Calculated properties

CdBe2Se3 [Fdd2], Cd on Se's site, site 16b at 0.03 0.42 0.62 by DFT-HSE06 => E(−2/−1) - E_VBM 3.30 eV, E_CBM - E(−2/−1) 0.04 eV
monoclinic Sm2CoScO6 [#14], substitutional magnesium impurity at the scandium site by DFT-HSE06 (remark: further charges may be stable; 4f levels left out) => E(−1/0) - E_VBM 0.94 eV, E_CBM - E(−1/0) 3.36 eV
alpha-Si3N4, substitutional strontium impurity at the silicon site, on the 6c site with fractional coordinates (0.08, 0.51, 0) by DFT-HSE06 => E(0/+1) - E_VBM 0.55 eV, E_CBM - E(0/+1) 5.58 eV, E(−1/0) - E_VBM 2.75 eV, E_CBM - E(−1/0) 3.38 eV, E(−2/−1) - E_VBM 2.81 eV, E_CBM - E(−2/−1) 3.32 eV
monoclinic Sc2Se3 [#12], selenium vacancy, 4i Wyckoff site with reduced coordinates (0.26, 0, 0.75) by DFT-HSE06 (remark: further charges may be stable) => E(+1/+2) - E_VBM 1.35 eV, E_CBM - E(+1/+2) 0.05 eV, E(0/+1) - E_VBM 1.39 eV, E_CBM - E(0/+1) 0.01 eV